formula  space group  method  remark  average κL at 300 K without isotope scattering (r2SCAN+U, phonon BTE) [W/m-K]
Cu3PrCePb2Sr2O10  Cm  r2SCAN+U  without scattering by spins  2.02